AgBiP₂S₆ [P-1] by optB86b-vdW => formation enthalpy -0.3 eV per atom
ordered VOI₀.₅Br₁.₅ [P1] by HSE06 (remark: doubtful: it includes the strain energy of another functional's geometry) => formation enthalpy -1.6 eV per atom
Sc₂Ta₃Ir₅ [P4/mmm] by r²SCAN => formation enthalpy -0.8 eV per atom
YCo₂BGe [I4mm] by r²SCAN-L (remark: doubtful: it includes the strain energy of another functional's geometry) => formation enthalpy -0.5 eV per atom